DFT results

With HSE06, we obtain for YAgTe2 (P212121) a unit cell volume of 480.7 Å³ and a number of atoms in the cell of 16.

Calculations on PbHgZn6S8 (P3m1, #156) with PET-MAD-S 1.6 (machine-learned potential) yield a unit cell volume of 348.5 Å³ and a number of formula units Z of 1.